Calculated properties

Formula & Symmetry & Functional & R2SCAN gap with the coupling [eV] & measured \\
\hline
griceite (lithium fluoride) & - & r²SCAN + spin-orbit coupling & 10.31 & band gap = 13.7 eV (single crystal, direct) \\
rhombohedral Ba$_{6}$W$_{2}$ON$_{6}$ & R$\bar{3}$ & r²SCAN + spin-orbit coupling & 1.06 & - \\
CdSe & Pm-3n & r²SCAN + spin-orbit coupling & 1.15 & CdSe (P63mc): band gap = 1.7 eV (bulk) \\
trigonal MgZn$_{2}$P$_{2}$ & P$\bar{3}$m1 & r²SCAN + spin-orbit coupling & 0.92 & - \\
Mg3B7O13Br & F-43c & r²SCAN + spin-orbit coupling & 6.95 & - \\
rhombohedral CsK$_{2}$InCl$_{6}$ & R3 & r²SCAN + spin-orbit coupling & 4.46 & - \\
monoclinic KNO & C2/m & r²SCAN + spin-orbit coupling & 2.80 & - \\
SrAgSb & P63/mmc & r²SCAN + spin-orbit coupling & 0.06 & - \\
orthorhombic HgZnSe$_{2}$ & Pna2$_{1}$ & r²SCAN + spin-orbit coupling & 0.45 & - \\
monoclinic RbTlGa$_{2}$I$_{4}$ & P2/m & r²SCAN + spin-orbit coupling & 1.97 & - \\
monoclinic Ac(OH)$_{2}$Br & P2$_{1}$/m & r²SCAN + spin-orbit coupling & 5.01 & - \\
monoclinic CaGeO$_{2}$(OH)$_{2}$ & Cc & r²SCAN + spin-orbit coupling & 4.66 & - \\